Simulation summary

- SrYZn2 in P4/mmm: r2SCAN meta-GGA bare plasma frequency ωpl 4.13 eV, vF,rms 4.76 ×10⁵ m/s, interconnect figure of merit ρλ 14.7 ×10⁻¹⁶ Ω m², smallest principal plasma frequency 2.17 eV, ωp,max 4.82 eV, resistivity scaling figure of merit ρλ for the best axis 11.0 ×10⁻¹⁶ Ω m²
- Sc3MgHf in P21/m: r2SCAN meta-GGA bare plasma frequency ωpl 1.59 eV, vF,rms 1.53 ×10⁵ m/s, interconnect figure of merit ρλ 32.2 ×10⁻¹⁶ Ω m², smallest principal plasma frequency 0.81 eV, ωp,max 2.35 eV, resistivity scaling figure of merit ρλ for the best axis 15.5 ×10⁻¹⁶ Ω m²
- Mn2NiPtN in P4/mmm: r2SCAN meta-GGA bare plasma frequency ωpl 4.04 eV, vF,rms 5.04 ×10⁵ m/s, interconnect figure of merit ρλ 15.6 ×10⁻¹⁶ Ω m², smallest principal plasma frequency 3.35 eV, ωp,max 5.15 eV, resistivity scaling figure of merit ρλ for the best axis 9.77 ×10⁻¹⁶ Ω m²
- Li3Mn3VS8 in R-3m: r2SCAN meta-GGA bare plasma frequency ωpl 1.59 eV, vF,rms 1.83 ×10⁵ m/s, interconnect figure of merit ρλ 40.9 ×10⁻¹⁶ Ω m², smallest principal plasma frequency 0.87 eV, ωp,max 1.84 eV, resistivity scaling figure of merit ρλ for the best axis 30.9 ×10⁻¹⁶ Ω m²
- Mn6Ge2N in P-4m2: r2SCAN meta-GGA bare plasma frequency ωpl 2.19 eV, vF,rms 2.27 ×10⁵ m/s, interconnect figure of merit ρλ 27.1 ×10⁻¹⁶ Ω m², smallest principal plasma frequency 0.99 eV, ωp,max 2.59 eV, resistivity scaling figure of merit ρλ for the best axis 19.8 ×10⁻¹⁶ Ω m²
- MnNi5Zn4 in P4/mmm: r2SCAN meta-GGA bare plasma frequency ωpl 5.48 eV, vF,rms 6.18 ×10⁵ m/s, interconnect figure of merit ρλ 11.4 ×10⁻¹⁶ Ω m², smallest principal plasma frequency 5.14 eV, ωp,max 5.64 eV, resistivity scaling figure of merit ρλ for the best axis 10.4 ×10⁻¹⁶ Ω m²
- Mg3Pd4Al7 in C2/m: r2SCAN meta-GGA bare plasma frequency ωpl 4.85 eV, vF,rms 6.86 ×10⁵ m/s, interconnect figure of merit ρλ 15.9 ×10⁻¹⁶ Ω m², smallest principal plasma frequency 3.80 eV, ωp,max 6.03 eV, resistivity scaling figure of merit ρλ for the best axis 11.0 ×10⁻¹⁶ Ω m²
- LaRuGa4 in Pmma: r2SCAN meta-GGA bare plasma frequency ωpl 3.43 eV, vF,rms 4.78 ×10⁵ m/s, interconnect figure of merit ρλ 20.9 ×10⁻¹⁶ Ω m², smallest principal plasma frequency 2.95 eV, ωp,max 4.13 eV, resistivity scaling figure of merit ρλ for the best axis 14.8 ×10⁻¹⁶ Ω m²
- YbCuAl in P-62m: r2SCAN meta-GGA bare plasma frequency ωpl 3.54 eV, vF,rms 2.99 ×10⁵ m/s, interconnect figure of merit ρλ 13.0 ×10⁻¹⁶ Ω m², smallest principal plasma frequency 3.16 eV, ωp,max 4.19 eV, resistivity scaling figure of merit ρλ for the best axis 9.79 ×10⁻¹⁶ Ω m²
- BaMo6Se8 Chevrel phase: r2SCAN meta-GGA bare plasma frequency ωpl 1.05 eV, vF,rms 1.38 ×10⁵ m/s, interconnect figure of merit ρλ 69.6 ×10⁻¹⁶ Ω m², smallest principal plasma frequency 1.02 eV, ωp,max 1.12 eV, resistivity scaling figure of merit ρλ for the best axis 67.6 ×10⁻¹⁶ Ω m²
- Y3Bi2Te in P-3m1: r2SCAN+rVV10 bare plasma frequency ωpl 3.67 eV, vF,rms 7.17 ×10⁵ m/s, interconnect figure of merit ρλ 26.7 ×10⁻¹⁶ Ω m², smallest principal plasma frequency 3.32 eV, ωp,max 3.84 eV, resistivity scaling figure of merit ρλ for the best axis 24.5 ×10⁻¹⁶ Ω m²
- Ca2Mg2Zn in Cmc21: r2SCAN meta-GGA bare plasma frequency ωpl 3.44 eV, vF,rms 4.54 ×10⁵ m/s, interconnect figure of merit ρλ 20.2 ×10⁻¹⁶ Ω m², smallest principal plasma frequency 2.18 eV, ωp,max 4.03 eV, resistivity scaling figure of merit ρλ for the best axis 14.7 ×10⁻¹⁶ Ω m²
- MnCo2Pt9 in P4/mmm: r2SCAN meta-GGA bare plasma frequency ωpl 5.43 eV, vF,rms 4.66 ×10⁵ m/s, interconnect figure of merit ρλ 8.80 ×10⁻¹⁶ Ω m², smallest principal plasma frequency 5.01 eV, ωp,max 5.63 eV, resistivity scaling figure of merit ρλ for the best axis 8.21 ×10⁻¹⁶ Ω m²
- Sc3Zr2Zn3 in Immm: r2SCAN meta-GGA bare plasma frequency ωpl 3.11 eV, vF,rms 3.39 ×10⁵ m/s, interconnect figure of merit ρλ 18.2 ×10⁻¹⁶ Ω m², smallest principal plasma frequency 2.53 eV, ωp,max 3.90 eV, resistivity scaling figure of merit ρλ for the best axis 12.1 ×10⁻¹⁶ Ω m²
- La4GeAsN in Cmcm: r2SCAN+rVV10 bare plasma frequency ωpl 2.38 eV, vF,rms 3.30 ×10⁵ m/s, interconnect figure of merit ρλ 31.7 ×10⁻¹⁶ Ω m², smallest principal plasma frequency 1.47 eV, ωp,max 2.77 eV, resistivity scaling figure of merit ρλ for the best axis 24.8 ×10⁻¹⁶ Ω m²
- Y2Rh3CuSi4 in P-4m2: r2SCAN meta-GGA bare plasma frequency ωpl 4.45 eV, vF,rms 4.96 ×10⁵ m/s, interconnect figure of merit ρλ 13.3 ×10⁻¹⁶ Ω m², smallest principal plasma frequency 3.07 eV, ωp,max 5.00 eV, resistivity scaling figure of merit ρλ for the best axis 10.5 ×10⁻¹⁶ Ω m²
- Ca4Ir in I41/amd: r2SCAN meta-GGA bare plasma frequency ωpl 2.78 eV, vF,rms 4.47 ×10⁵ m/s, interconnect figure of merit ρλ 29.4 ×10⁻¹⁶ Ω m², smallest principal plasma frequency 2.57 eV, ωp,max 3.15 eV, resistivity scaling figure of merit ρλ for the best axis 22.4 ×10⁻¹⁶ Ω m²
- filled skutterudite SrPt4Ge12: r2SCAN meta-GGA bare plasma frequency ωpl 3.46 eV, vF,rms 4.20 ×10⁵ m/s, interconnect figure of merit ρλ 19.2 ×10⁻¹⁶ Ω m²
- Sr3Cu6Ga5 in Immm: r2SCAN meta-GGA bare plasma frequency ωpl 4.23 eV, vF,rms 5.67 ×10⁵ m/s, interconnect figure of merit ρλ 17.0 ×10⁻¹⁶ Ω m², smallest principal plasma frequency 3.73 eV, ωp,max 4.50 eV, resistivity scaling figure of merit ρλ for the best axis 14.4 ×10⁻¹⁶ Ω m²
- Ti8WGa2 in C2/m: r2SCAN meta-GGA bare plasma frequency ωpl 1.53 eV, vF,rms 1.35 ×10⁵ m/s, interconnect figure of merit ρλ 30.6 ×10⁻¹⁶ Ω m², smallest principal plasma frequency 1.31 eV, ωp,max 1.75 eV, resistivity scaling figure of merit ρλ for the best axis 24.2 ×10⁻¹⁶ Ω m²
- NdYbS3 in Cmcm: r2SCAN meta-GGA bare plasma frequency ωpl 0.28 eV, vF,rms 0.96 ×10⁵ m/s, interconnect figure of merit ρλ 763 ×10⁻¹⁶ Ω m², smallest principal plasma frequency 0.25 eV, ωp,max 0.32 eV, resistivity scaling figure of merit ρλ for the best axis 643 ×10⁻¹⁶ Ω m²
- Pt2TaGa in P4/mmm: r2SCAN meta-GGA bare plasma frequency ωpl 5.89 eV, vF,rms 5.27 ×10⁵ m/s, interconnect figure of merit ρλ 8.52 ×10⁻¹⁶ Ω m², smallest principal plasma frequency 5.86 eV, ωp,max 5.90 eV, resistivity scaling figure of merit ρλ for the best axis 8.16 ×10⁻¹⁶ Ω m²
- RuZn5 in Immm: r2SCAN meta-GGA bare plasma frequency ωpl 4.29 eV, vF,rms 5.59 ×10⁵ m/s, interconnect figure of merit ρλ 15.9 ×10⁻¹⁶ Ω m², smallest principal plasma frequency 2.78 eV, ωp,max 5.34 eV, resistivity scaling figure of merit ρλ for the best axis 10.4 ×10⁻¹⁶ Ω m²
- NiPt2Au in P4mm: r2SCAN meta-GGA bare plasma frequency ωpl 6.27 eV, vF,rms 5.43 ×10⁵ m/s, interconnect figure of merit ρλ 8.10 ×10⁻¹⁶ Ω m², smallest principal plasma frequency 5.60 eV, ωp,max 6.59 eV, resistivity scaling figure of merit ρλ for the best axis 7.17 ×10⁻¹⁶ Ω m²